Task: estimate the HSE06 result for Cu vacancy in Cu2TiTe3 (C2/m) (site 4i at 0.29 0 0.57).
Answer: acceptor ionization energy (1-/0) 0.01 eV and (1-/0) charge transition level below the CBM 0.38 eV

Task: estimate the HSE06 result for interstitial Cu in InF3 (R-3c) (remark: further charges may be stable).
Answer: (2+/3+) charge transition level above the VBM 0.08 eV, (2+/3+) charge transition level below the CBM 6.38 eV, (1+/2+) charge transition level above the VBM 3.75 eV and (1+/2+) charge transition level below the CBM 2.70 eV

Q: What does r2SCAN with HSE06 band edges give for the O$_{i}$ defect in polar orthorhombic ZrO$_{2}$?
A: The (2-/0) charge transition level above the VBM is 2.16 eV and the (2-/0) charge transition level below the CBM is 3.33 eV.

Task: estimate the r2SCAN with HSE06 band edges result for Cl on O's site in CsSm(CO3)2 (C2/c) (site 8f at 0.09 0.38 0.1) (remark: 4f levels left out).
Answer: (0/1+) charge transition level above the VBM 3.35 eV, donor ionization energy (0/1+) 2.70 eV, acceptor ionization energy (1-/0) 3.69 eV and (1-/0) charge transition level below the CBM 2.35 eV

Q: What does r2SCAN+rVV10 with HSE06 band edges give for Si on As's site in SiAs4Se8 (F-43m)?
A: The (0/1+) charge transition level above the VBM is 0.55 eV, the donor ionization energy (0/1+) is 0.48 eV, the acceptor ionization energy (1-/0) is 0.78 eV and the (1-/0) charge transition level below the CBM is 0.25 eV.

Q: What does PBE0 give for Al on Si's site next to Al on Si's site in β-Si3N4 (P63/m)?
A: The acceptor ionization energy (1-/0) is 0.90 eV and the (2-/1-) charge transition level above the VBM is 1.98 eV.

Q: What does r2SCAN give for the V$_{Ga}$–W$_{In}$ complex in indium gallium zinc oxide InGaZnO$_{4}$ (P2/m) (atomically ordered alloy) (remark: W_In–v_Ga can rearrange into a lower defect)?
A: The (1+/2+) charge transition level above the VBM is -0.10 eV.

Task: estimate the r2SCAN with HSE06 band edges result for the S$_{N}$ defect in barium vanadium nitride Ba$_{2}$VN$_{3}$ (Cmce) (Wyck. 8f, x/a = 0, y/b = 0.1, z/c = 0.37) (remark: further charges may be stable).
Answer: (0/1+) charge transition level above the VBM 1.99 eV and donor ionization energy (0/1+) 0.42 eV

Q: What does r2SCAN with HSE06 band edges give for interstitial H in ZrCoBi (F-43m) (remark: further charges may be stable)?
A: The (1-/1+) charge transition level above the VBM is 1.22 eV and the (1-/1+) charge transition level below the CBM is 0.09 eV.

Task: estimate the r2SCAN+rVV10 with HSE06 band edges result for interstitial Cs in CsSbPo2 (P21/c).
Answer: (0/1+) charge transition level above the VBM 0.74 eV and donor ionization energy (0/1+) 0.01 eV

Q: What does HSE06 give for the F$_{Se}$ defect in potassium copper zirconium selenide KCuZrSe$_{3}$ (Cmcm) (Wyck. 8f, x/a = 0, y/b = 0.38, z/c = 0.55) (remark: further charges may be stable)?
A: The (0/1+) charge transition level above the VBM is 1.01 eV and the donor ionization energy (0/1+) is 0.00 eV.

Task: estimate the HSE06 result for O vacancy in ZrSiO4 (I41/amd).
Answer: (0/2+) charge transition level above the VBM 3.37 eV, (0/2+) charge transition level below the CBM 3.08 eV, acceptor ionization energy (1-/0) 5.88 eV, (1-/0) charge transition level below the CBM 0.57 eV, (2-/1-) charge transition level above the VBM 5.96 eV and (2-/1-) charge transition level below the CBM 0.49 eV

Task: estimate the HSE06 result for S on Cd's site in Cd3BeS4 (I-42m) (site 2a at 0 0 0).
Answer: (0/1+) charge transition level above the VBM 0.64 eV, donor ionization energy (0/1+) 2.06 eV, acceptor ionization energy (1-/0) 1.90 eV, (1-/0) charge transition level below the CBM 0.80 eV, (2-/1-) charge transition level above the VBM 2.04 eV and (2-/1-) charge transition level below the CBM 0.67 eV

Q: What does r2SCAN with HSE06 band edges give for N vacancy in Y4N2S3 (Pnnm) (remark: further charges may be stable)?
A: The (2+/3+) charge transition level above the VBM is 1.25 eV, the (2+/3+) charge transition level below the CBM is 0.88 eV, the (1+/2+) charge transition level above the VBM is 2.04 eV and the (1+/2+) charge transition level below the CBM is 0.09 eV.

Q: What does HSE06 give for the Ru$_{i}$ defect in trigonal YOF?
A: The (0/1+) charge transition level above the VBM is 4.69 eV and the donor ionization energy (0/1+) is 1.96 eV.

Q: What does HSE06 give for the O$_{i}$ defect in thortveitite-type In$_{2}$Si$_{2}$O$_{7}$?
A: The (0/1+) charge transition level above the VBM is 1.63 eV, the donor ionization energy (0/1+) is 3.08 eV, the (2-/0) charge transition level above the VBM is 2.87 eV and the (2-/0) charge transition level below the CBM is 1.84 eV.